Calculated properties

Compound; Space group; Functional; Remark; Result
InNaO2; P6_3/mmc, #194; PBE; -; unit cell volume (Z = 2) 128.8 Å³
TaNb2CN2; Imm2; PBE; -; "cell volume V 132.6 Å³; number of formula units Z 2; volume per atom 11.05 Å³"
AgAuO2H2; C2, #5; r2SCAN+rVV10; -; "volume of the unit cell 141.5 Å³; number of atoms in the cell 12"
Zr2BaF10; P2_1/c, #14; PBE0; -; cell volume V (52 atoms) 933.4 Å³
PbCuTm; F-43m, #216; r2SCAN; -; volume of the unit cell (Z = 4) 268.2 Å³
PdAg2O2; C2/m, #12; PBEsol; -; "cell volume V (Z = 2) 132.3 Å³; volume per atom 13.23 Å³"
WP; P6_3mc, #186; PBEsol; -; "volume of the conventional unit cell 63.36 Å³; number of formula units Z 2; volume per atom 15.84 Å³"
CaC2N2SeS; P-1, #2; r2SCAN; doubtful: it relaxed to a cell whose proportions differ from the given one's by over 8%; cell volume (14 atoms) 254.8 Å³
PbNdV2O5; P4/mmm; PBEsol; -; "volume of the conventional unit cell 107.1 Å³; number of atoms in the cell 9"
PdPtFe2; Pmmm, #47; EAM (force field); -; "volume of the unit cell 52.02 Å³; number of atoms in the cell 4; volume per atom 13.00 Å³"
ZnCdS2; R3m, #160; WC; -; "cell volume V (hexagonal axes) 262.6 Å³; number of formula units Z 3"
Si6GeSn5; P3m1, #156; GFN1-xTB (tight binding); -; volume of the conventional unit cell (12 atoms) 317.9 Å³
Au3Nb; P6_3/mmc, #194; PET-OMat-S (machine-learned potential); -; "unit cell volume 144.2 Å³; number of formula units Z 2"
Sn3AlZr5; P6_3/mcm, #193; r2SCAN; -; "cell volume V (18 atoms) 387.5 Å³; volume per atom 21.53 Å³"
ordered Mg0.75Hg0.25; Pm-3m, #221; PBE; -; "volume of the unit cell 83.79 Å³; number of atoms in the cell 4"
MnNiSe3; P-3m1, #164; r2SCAN+rVV10; -; volume of the unit cell (Z = 2) 183.8 Å³